Calculated properties

Calculations on La2Ir4InGa3 in P-4m2 with DFT (r2SCAN) yield a V_zz(La) of 2.85 ×10²¹ V/m², an EFG asymmetry parameter η at the La site of 0.21, an abs(C_Q) for La of 14.2 MHz, a La NQR frequency ν_NQR (highest line) of 3.03 MHz, a V_zz(In) of -3.21 ×10²¹ V/m² and an EFG asymmetry parameter η at the In site of 0.00.
Calculations on ZrPd5 in C2/m with DFT (r2SCAN) yield a V_zz(Zr) of 2.80 ×10²¹ V/m², an EFG asymmetry parameter η at the Zr site of 0.29, an abs(C_Q) for Zr of 11.9 MHz and a Zr NQR frequency ν_NQR (highest line) of 3.52 MHz.
Calculations on MgFeGe4 in I4/mcm with DFT (r2SCAN) yield a V_zz(Ge) of -6.53 ×10²¹ V/m², an EFG asymmetry parameter η at the Ge site of 0.70, an abs(C_Q) for Ge of 31.0 MHz and a Ge NQR frequency ν_NQR (highest line) of 4.95 MHz.
With r2SCAN+rVV10, we obtain for Eu3InP3 in Pnma a V_zz(In) of -2.89 ×10²¹ V/m², an EFG asymmetry parameter η at the In site of 0.38, an abs(C_Q) for In of 54.0 MHz and an In NQR frequency ν_NQR (highest line) of 8.89 MHz.
Calculations on Sr6AsP2N in P21/c with r2SCAN+rVV10 yield a V_zz(N) of 1.44 ×10²¹ V/m², an EFG asymmetry parameter η at the N site of 0.77, an abs(C_Q) for N of 0.711 MHz and a N NQR frequency ν_NQR (highest line) of 0.670 MHz.
With DFT (r2SCAN), we obtain for Ca4MgF10 in I4/m a V_zz(Ca) of 0.54 ×10²¹ V/m², an EFG asymmetry parameter η at the Ca site of 0.80, an abs(C_Q) for Ca of 0.528 MHz, a Ca NQR frequency ν_NQR (highest line) of 0.105 MHz, a V_zz(Mg) of 0.006 ×10²¹ V/m² and an EFG asymmetry parameter η at the Mg site of 0.00.
With DFT (r2SCAN), we obtain for ScFe2Ge2 in Pbcm a V_zz(Sc) of 1.56 ×10²¹ V/m², an EFG asymmetry parameter η at the Sc site of 0.06, an abs(C_Q) for Sc of 8.31 MHz and a Sc NQR frequency ν_NQR (highest line) of 1.78 MHz.
Calculations on BaLaCu2As2 in P-3m1 with DFT (r2SCAN) yield a V_zz(Ba) of -8.50 ×10²¹ V/m², an EFG asymmetry parameter η at the Ba site of 0.00, an abs(C_Q) for Ba of 48.5 MHz, a Ba NQR frequency ν_NQR (highest line) of 24.3 MHz, a V_zz(La) of -0.65 ×10²¹ V/m² and an EFG asymmetry parameter η at the La site of 0.00.
With r2SCAN+U, we obtain for Rb4La3PuO8 in R-3m a V_zz(La) of 20.1 ×10²¹ V/m², an EFG asymmetry parameter η at the La site of 0.08, an abs(C_Q) for La of 100 MHz and a La NQR frequency ν_NQR (highest line) of 21.4 MHz.
Calculations on Hf2FeRh in P4/mmm with DFT (r2SCAN) yield a V_zz(Rh) of -3.72 ×10²¹ V/m² and an EFG asymmetry parameter η at the Rh site of 0.00.
Calculations on BaLu2Si3O10 in P21/m with DFT (r2SCAN) yield a V_zz(Ba) of 10.6 ×10²¹ V/m², an EFG asymmetry parameter η at the Ba site of 0.21, an abs(C_Q) for Ba of 60.7 MHz, a Ba NQR frequency ν_NQR (highest line) of 30.6 MHz, a V_zz(Lu) of 12.8 ×10²¹ V/m² and an EFG asymmetry parameter η at the Lu site of 0.77.
With DFT (r2SCAN), we obtain for FeNi4Ru in P-1 a V_zz(Fe) of -1.44 ×10²¹ V/m², an EFG asymmetry parameter η at the Fe site of 0.67, a V_zz(Ru) of -4.29 ×10²¹ V/m², an EFG asymmetry parameter η at the Ru site of 0.59, an abs(C_Q) for Ru of 47.7 MHz and a Ru NQR frequency ν_NQR (highest line) of 13.5 MHz.
With DFT (r2SCAN), we obtain for La2Ni16Ga in R3m a V_zz(Ga) of -0.17 ×10²¹ V/m², an EFG asymmetry parameter η at the Ga site of 0.00, an abs(C_Q) for Ga of 0.707 MHz and a Ga NQR frequency ν_NQR (highest line) of 0.354 MHz.
With DFT (r2SCAN), we obtain for Mg2RhPd in P4/mmm a V_zz(Pd) of -3.61 ×10²¹ V/m², an EFG asymmetry parameter η at the Pd site of 0.00, an abs(C_Q) for Pd of 57.6 MHz and a Pd NQR frequency ν_NQR (highest line) of 17.3 MHz.
Calculations on CaPd2In4 in Pnma with DFT (r2SCAN) yield a V_zz(Ca) of 1.84 ×10²¹ V/m², an EFG asymmetry parameter η at the Ca site of 0.45, an abs(C_Q) for Ca of 1.81 MHz and a Ca NQR frequency ν_NQR (highest line) of 0.380 MHz.
With DFT (r2SCAN), we obtain for Eu2Be2GeO7 in P-421m a V_zz(Be) of -0.42 ×10²¹ V/m², an EFG asymmetry parameter η at the Be site of 0.60, an abs(C_Q) for Be of 0.535 MHz, a Be NQR frequency ν_NQR (highest line) of 0.283 MHz, a V_zz(Ge) of 1.04 ×10²¹ V/m² and an EFG asymmetry parameter η at the Ge site of 0.25.
With r2SCAN+rVV10, we obtain for Ca4BiAsN in I4mm a V_zz(Bi) of -12.2 ×10²¹ V/m², an EFG asymmetry parameter η at the Bi site of 0.00, an abs(C_Q) for Bi of 124 MHz, a Bi NQR frequency ν_NQR (highest line) of 20.7 MHz, a V_zz(As) of -0.40 ×10²¹ V/m² and an EFG asymmetry parameter η at the As site of 0.00.
Calculations on C14H6Cl2CuN2O8 in P-1 with r2SCAN+rVV10 yield a V_zz(Cu) of -13.6 ×10²¹ V/m², an EFG asymmetry parameter η at the Cu site of 0.04, an abs(C_Q) for Cu of 72.6 MHz and a Cu NQR frequency ν_NQR (highest line) of 36.3 MHz.
Calculations on ordered Cd0.75Zn0.25S in P-43m with DFT (r2SCAN) yield a V_zz(Cd) of 3.61 ×10²¹ V/m², an EFG asymmetry parameter η at the Cd site of 0.00, a V_zz(Zn) of 0.00 ×10²¹ V/m², a V_zz(S) of 1.56 ×10²¹ V/m², an EFG asymmetry parameter η at the S site of 0.00 and an abs(C_Q) for S of 2.62 MHz.
With DFT (r2SCAN), we obtain for K7BaY2B15O30 in R32 a V_zz(Ba) of -27.6 ×10²¹ V/m², an EFG asymmetry parameter η at the Ba site of 0.00, an abs(C_Q) for Ba of 158 MHz, a Ba NQR frequency ν_NQR (highest line) of 78.8 MHz, a V_zz(Y) of -3.32 ×10²¹ V/m² and an EFG asymmetry parameter η at the Y site of 0.00.
Calculations on Fr2NpBr6 in Fm-3m with r2SCAN+U yield a V_zz(Fr) of 0.00 ×10²¹ V/m², a V_zz(Br) of 8.32 ×10²¹ V/m², an EFG asymmetry parameter η at the Br site of 0.00, an abs(C_Q) for Br of 62.1 MHz and a Br NQR frequency ν_NQR (highest line) of 31.1 MHz.
With DFT (r2SCAN), we obtain for Rh3ZnAl2 in P4/mmm a V_zz(Zn) of 0.18 ×10²¹ V/m², an EFG asymmetry parameter η at the Zn site of 0.00, an abs(C_Q) for Zn of 0.519 MHz, a Zn NQR frequency ν_NQR (highest line) of 0.156 MHz and a V_zz(Al) of 0.01 ×10²¹ V/m².
With r2SCAN+U, we obtain for MnP4O11 in P21/c a V_zz(Mn) of -1.98 ×10²¹ V/m², an EFG asymmetry parameter η at the Mn site of 0.36, an abs(C_Q) for Mn of 15.8 MHz and a Mn NQR frequency ν_NQR (highest line) of 4.63 MHz.
Calculations on Np3HfZr2N6 in C2/m with DFT (r2SCAN) yield a V_zz(Hf) of 1.47 ×10²¹ V/m², an EFG asymmetry parameter η at the Hf site of 0.30, an abs(C_Q) for Hf of 120 MHz, a Hf NQR frequency ν_NQR (highest line) of 25.5 MHz, a V_zz(Zr) of 0.87 ×10²¹ V/m² and an EFG asymmetry parameter η at the Zr site of 0.15.
With r2SCAN+rVV10, we obtain for Cs2PtCl4 in P4/mmm a V_zz(Cs) of 5.19 ×10²¹ V/m², an EFG asymmetry parameter η at the Cs site of 0.99, an abs(C_Q) for Cs of 0.430 MHz, a Cs NQR frequency ν_NQR (highest line) of 0.082 MHz, a V_zz(Cl) of 19.7 ×10²¹ V/m² and an EFG asymmetry parameter η at the Cl site of 0.17.
Calculations on C13H13NOS in Pc with r2SCAN+rVV10 yield a V_zz(O) of 14.3 ×10²¹ V/m², an EFG asymmetry parameter η at the O site of 0.72, an abs(C_Q) for O of 8.84 MHz, an O NQR frequency ν_NQR (highest line) of 2.45 MHz, a V_zz(N) of -7.64 ×10²¹ V/m² and an EFG asymmetry parameter η at the N site of 0.30.
With r2SCAN+U, we obtain for Tl2NpO2F4 in C2/m a V_zz(F) of 4.63 ×10²¹ V/m² and an EFG asymmetry parameter η at the F site of 0.89.
Calculations on C14H6AgN7O3 in Cm with r2SCAN+rVV10 yield a V_zz(Ag) of -5.82 ×10²¹ V/m² and an EFG asymmetry parameter η at the Ag site of 0.46.
Calculations on Sr4P in Pm-3m with r2SCAN+rVV10 yield a V_zz(P) of 0.00 ×10²¹ V/m².
With DFT (r2SCAN), we obtain for PbSb2O6 in P-31m a V_zz(Pb) of -8.57 ×10²¹ V/m², an EFG asymmetry parameter η at the Pb site of 0.00, a V_zz(Sb) of 4.41 ×10²¹ V/m², an EFG asymmetry parameter η at the Sb site of 0.00, an abs(C_Q) for Sb of 58.0 MHz and a Sb NQR frequency ν_NQR (highest line) of 17.4 MHz.
With DFT (r2SCAN), we obtain for Pd5AlTe in P4/mmm a V_zz(Al) of -0.49 ×10²¹ V/m², an EFG asymmetry parameter η at the Al site of 0.00, an abs(C_Q) for Al of 1.75 MHz, an Al NQR frequency ν_NQR (highest line) of 0.524 MHz, a V_zz(Te) of 5.45 ×10²¹ V/m² and an EFG asymmetry parameter η at the Te site of 0.00.
With r2SCAN+rVV10, we obtain for TlBiBr4 in C2/c a V_zz(Tl) of 5.47 ×10²¹ V/m², an EFG asymmetry parameter η at the Tl site of 0.92, a V_zz(Bi) of -2.82 ×10²¹ V/m², an EFG asymmetry parameter η at the Bi site of 0.95, an abs(C_Q) for Bi of 28.8 MHz and a Bi NQR frequency ν_NQR (highest line) of 4.43 MHz.